{"formula": "Sr2CoPN", "sg": "P21/m", "xc": "r2SCAN", "nearest-neighbour Co–N distance [angstrom]": 1.76, "nearest-neighbour Co–P distance [angstrom]": 2.28, "nearest-neighbour Sr–N distance [angstrom]": 2.55}
{"formula": "CsK2ZrBr8", "sg": "P2/m", "xc": "r2SCAN+rVV10", "nearest-neighbour Zr–Br distance [angstrom]": 2.62, "shortest Br–Br bond length [angstrom]": 3.01, "nearest-neighbour K–Br distance [angstrom]": 3.16, "nearest-neighbour Cs–Br distance [angstrom]": 3.69}